Calculated properties

At the HSE06+D3 level, monoclinic MoN16S15F48 in No. 8 shows a cell volume (160 atoms) of 2533 Å³ and a volume per atom of 15.83 Å³.